Computed values

Crystal  Symmetry  Functional  Vibrational Helmholtz free energy at 50 K [meV per atom]  Vibrational Helmholtz free energy at 100 K [meV per atom]  Vibrational Helmholtz free energy at 200 K [meV per atom]  Vibrational Helmholtz free energy at 298 K [meV per atom]  Vibrational Helmholtz free energy at 600 K [meV per atom]  Vibrational Helmholtz free energy at 1000 K [meV per atom]
FeI2  C2/m  r2SCAN+U+rVV10  17  9  -21  -64  -238  -529
AuRhO2  P63/mmc  DFT (r2SCAN)  65  63  52  33  -60  -239